DFT results

When Sn₂SiS₄ [#8] is calculated with r²SCAN+rVV10 shifted to the HSE06 gap, the calculated absorption onset relative to the band gap is 0.99 eV, the direct-transition absorption onset at α = 10 × 10⁴ cm⁻¹ is 2.65 eV, the absorption coefficient at 589 nm from direct transitions is 0.00 per μm and the ideal solar conversion efficiency of a 0.5 micron thick PV cell without phonon-assisted absorption is 7.9 %.
We ran r²SCAN shifted to the HSE06 gap + SOC on Li₂PoBr₆ [#162] and found that its calculated absorption onset relative to the band gap is 0.00 eV, its direct-transition absorption onset at α = 10 × 10⁴ cm⁻¹ is 2.47 eV, its absorption coefficient at 589 nm from direct transitions is 0.00 per μm and its ideal solar conversion efficiency of a 0.5 micron thick PV cell without phonon-assisted absorption is 17.8 %.